Simulation summary

Task: estimate the HSE result for Y2IrO6 [P21/c].
Answer: high-frequency dielectric constant 5.13, refractive index n 2.26, refractive index anisotropy (Δn) 0.068, R (below Eg) 0.150 and electronic polarizability volume 16.2 Å³ per formula unit

Q: What does r²SCAN+rVV10 give for Nb₃S₄ [P6₃/m, #176]?
A: The ΔHf is -1.31 eV per atom.

Task: estimate the GGA-PBEsol result for RbEuSe₂ [R-3m, #166].
Answer: magnetic moment 1.50 μ_B/atom

Q: What does r²SCAN+rVV10 give for P63mc BeO(10-10) on C2/m PaOBr3(001)?
A: The work of separation is 0.18 J/m2, the minimum distance across the interface d_min is 2.81 Å and the interface dipole potential step ΔV is 0.47 eV.

Q: What does r²SCAN+SOC give for a neutral niobium vacancy in Ti₃Nb₂ [I4/mmm, #139] (Nb-rich case, periodic cell with 25 atoms) (remark: doubtful: it includes the strain energy of another functional's geometry)?
A: The formation energy is 1.20 eV.

Task: estimate the r²SCAN shifted to the HSE06 gap result for TlCu₂O₂ [Imma, #74].
Answer: calculated absorption onset energy minus bandgap 0.36 eV, threshold energy for direct absorption of 10 per micrometer 2.61 eV, coefficient of direct absorption for 589 nm light 0.00 per μm and ideal PCE at 0.5 μm absorber thickness (direct transitions only) 11.2 %

Q: What does r²SCAN give for Rb₃Tl₃PtO₈ [R-3m, #166]?
A: The Rb 4p orbital occupancy per atom is 5.9, the rubidium 4p band centre (filled states only, valence band top at zero) is -10.33 eV, the Tl 6s orbital occupancy per atom is 0.9, the thallium 6s band centre (filled states only, valence band top at zero) is -5.29 eV, the Tl 6p orbital occupancy per atom is 0.7 and the thallium 6p band centre (filled states only, valence band top at zero) is -3.23 eV.

Q: What does r²SCAN give for ordered Mg₀.₂₅Zn₀.₇₅S [I-42m, #121]?
A: The B/G ratio is 2.40, the longitudinal sound velocity is 5.66 km/s, the transverse sound velocity is 2.93 km/s, the mean sound speed is 3.28 km/s, the Debye temperature TD is 358 K and the κ_min is 0.86 W/m-K.

Task: estimate the r²SCAN result for Ba₄AgBi₃O₁₂ [Im-3m, #229].
Answer: elastic constant C11 206 GPa, elastic constant C12 71.8 GPa and elastic constant C44 51.6 GPa

Q: What does r²SCAN with HSE06 band edges give for chlorine at the oxygen position in InSiO₃ [P-31m, #162]?
A: The no. of unpaired e⁻ (charge +1) is 0.00, the no. of unpaired e⁻ (charge 0) is 1 and the no. of unpaired e⁻ (charge -1) is 0.00.

Task: estimate the r²SCAN+rVV10 result for KNbOI₄ [C2, #5].
Answer: mh* (∥ b) 0.41 mₑ, mh at 17° to the (001) plane normal 3.7 mₑ and valence-band hole effective mass at an angle of 17° to a 6.2 mₑ

Q: What does r²SCAN give for Li₂SrSiSe₄ [I-42m, #121]?
A: The energy above the convex hull is 0.0 meV per atom, the cohesive energy is 3.86 eV per atom and the density is 3.90 g/cc.

Task: estimate the r²SCAN with HSE06 band edges result for interstitial S in AcSF [P4/nmm] (in the growth that favours it most) (remark: further charges may be stable).
Answer: energy of defect formation with the Fermi level at the gap centre 2.28 eV

Task: estimate the r²SCAN shifted to the HSE06 gap result for LaCuMgSe₃ [P2₁/m, #11].
Answer: calculated absorption onset energy minus bandgap 0.50 eV, threshold energy for direct absorption of 10 per micrometer 3.12 eV, coefficient of direct absorption for 589 nm light 1.8 per μm and ideal PCE at 0.5 μm absorber thickness (direct transitions only) 18.3 %

Q: What does PET-OMat-S (machine-learned potential) give for Pb₅C₃Ge₂ [I-4m2, #119]?
A: The second-order elastic constant C44 is 29.57 GPa, the Poisson's ratio (Voigt–Reuss–Hill average) is 0.366, the aggregate compressional wave velocity VP is 3.053 km/s, the speed of sound (shear waves, polycrystal) is 1.405 km/s and the elastic Debye temperature θD is 162.5 K.

Task: estimate the r²SCAN result for Lu₂Zn₁₇ [R-3m, #166].
Answer: density of states at the Fermi energy 0.21 per eV per atom

Task: estimate the r²SCAN+U result for alpha-iron(III) oxide (gap: own, wavelength: 193, thickness: 500).
Answer: calculated absorption onset relative to the band gap 0.04 eV, calculated Kane parameter Ep for the transition across the lowest direct bandgap 0.05 eV, real refractive index (193 nm) 1.37 and birefringence at 193 nm 0.064
Measurements on it find a refractive index of 3.042 (hematite, at 589 nm) and a size of the birefringence of 0.28 (hematite, at 589 nm, uniaxial negative).

Q: What does v2-sregTM give for an isolated sheet of ZrNbTe₄ [C2/m, #12] (1 layer thick)?
A: The WF is 4.75 eV.

Task: estimate the r²SCAN result for LaPd₆Au₅ [Immm, #71].
Answer: volume-normalised absorption cross-section of a small spherical particle in water over 400–700 nm 16 μm²/μm³ and volume-normalised absorption cross-section of a small spherical particle in water over 700–1350 nm 5.6 μm²/μm³

Task: estimate the HSE result for the (11-20) surface of Hf2N [P-3m1] (14.4 Å film).
Answer: DOS near EF (about ±0.2 eV) 0.457 states/eV per atom

Task: estimate the r²SCAN shifted to the HSE06 gap result for Rb₂TlAlF₆ [Fm-3m, #225].
Answer: threshold energy for direct absorption of 10 per micrometer 6.67 eV, coefficient of direct absorption for 589 nm light 0.00 per μm and ideal PCE at 0.5 μm absorber thickness (direct transitions only) 0.0 %

Task: estimate the AM05 result for Cu₃Ag₂In [C2, #5].
Answer: DOS near EF (about ±0.2 eV) 0.284 states/eV per atom

Task: estimate the v2-sregTM result for ReWS₃Se [P3m1, #156].
Answer: DOS near EF (about ±0.2 eV) 0.496 states/eV per atom

Task: estimate the r²SCAN+rVV10 result for the tetragonal Ti₅Si₄(001)/rock-salt MgO(100) interface (remark: this method failed a lab check: work of separation).
Answer: work of separation 1.32 J/m2

Q: What does r²SCAN give for V₂AsN [P6₃/mmc, #194] (remark: The state that began with all its spins parallel has moments of quite other sizes, and lies 43 meV per spin above this order in r2SCAN, which is far less than in the model. So its spins don't follow the model, and none of these values can be relied on)?
A: The mean local plus induced spin moment per V atom is 1.2 Bohr magnetons.

Q: What does HSE give for Cl on O's site in amorphous TiO2 (mean over sites) (remark: this method failed its lab check; a learned potential made the glass)?
A: The (+/0) level relative to the valence band maximum is 3.59 eV, the (+/0) level's depth below the conduction band minimum is 0.65 eV, the (0/−) level relative to the valence band maximum is 3.60 eV and the (0/−) level's depth below the conduction band minimum is 0.64 eV.

Task: estimate the r²SCAN result for the (110) surface of Ba2CoWO6 [Fm-3m].
Answer: surface formation energy 0.98 J/m2

Q: What does r²SCAN+rVV10 give for iodine (I) [Immm, #71]?
A: The interband ε2 at 3 eV is 0.04 and the interband ε2 at 5 eV is 0.01.

Task: estimate the SevenNet-l3i5 (machine-learned potential) result for manganese aluminum (MnAl) [Pm-3m, #221] (biaxial ε∥ = +2%, (111) plane).
Answer: minimum optical phonon frequency ω_min at the Γ point (imaginary modes negative) 280.6 cm⁻¹

Task: estimate the r²SCAN+rVV10 result for a Mo₀.₇₅W₀.₂₅Se₂/WSTe heterobilayer.
Answer: E_bind 18.32 meV Å⁻², d_interlayer 3.73 Å and potential step due to the interface dipole 0.136 eV

Q: What does GGA-PBEsol give for Ca₂Mg₃InZn₈ [P-4m2, #115]?
A: The excess enthalpy over a mechanical mixture of I4/mmm CaMg₂Zn₄ and I4/mmm CaIn₂Zn₄ is -27.12 meV per atom.

Q: What does HSE give for Cs₂N₂S [C2/c, #15]?
A: The calculated bandgap energy is 2.12 eV.